Simulation summary

1. PuTe3 in Cmcm, orthorhombic: r²SCAN+rVV10 Pu 6d projected DOS at the Fermi level (states/eV per Pu atom) 0.043, Pu 5f projected DOS at the Fermi level (states/eV per Pu atom) 0.75, Te 5s projected DOS at the Fermi level (states/eV per Te atom) 0.019, Te 5p projected DOS at the Fermi level (states/eV per Te atom) 0.24
2. MgCoZn2 in I4/mmm, tetragonal: r2SCAN Co 3d projected DOS at the Fermi level (states/eV per Co atom) 0.47, Zn 3d projected DOS at the Fermi level (states/eV per Zn atom) 0.005